{"compound": "Sr5Si2N6", "space_group": "C2/c", "system": "p-type conduction", "method": "r2SCAN + SOC", "peak τ-scaled power factor σS²/τ at 300 K [×10¹⁰ W/(m K² s)]": 6.0}